Computed values

[PET-OMat-S+D3(BJ) (machine-learned potential)] Cd6MgHg5S6Te6 (P31m, no. 157): volume of the conventional unit cell (24 atoms) = 716.0 Å³
[PET-OMat-S (machine-learned potential)] BaAgAl2 (R-3m, no. 166): volume of the conventional unit cell (hexagonal axes, 12 atoms) = 327.7 Å³
[PET-OMat-S+D3(BJ) (machine-learned potential)] wurtzite CuCl (P63mc): volume of the conventional unit cell (Z = 2) = 75.23 Å³
[SevenNet-l3i5+D3(BJ) (machine-learned potential)] YScO3 (P3m1, no. 156): volume of the conventional unit cell = 61.85 Å³, number of atoms in the cell = 5, volume per atom = 12.37 Å³
[PET-MAD-S 1.6 (machine-learned potential)] Fr2MgF4 (I4/mmm, no. 139): volume of the conventional unit cell = 288.8 Å³, number of formula units Z = 2
[r²SCAN+SOC] ScPt2Zn (I4/mmm): volume of the conventional unit cell (8 atoms) = 124.7 Å³
[r²SCAN] InAlGa2As4 (Amm2, no. 38): volume of the conventional unit cell = 386.6 Å³, number of atoms in the cell = 16
[r²SCAN+rVV10] Li2SrCa2Ge2Te4Se2 (R-3m, no. 166): volume of the conventional unit cell (hexagonal axes, Z = 3) = 1053 Å³, volume per atom = 27.00 Å³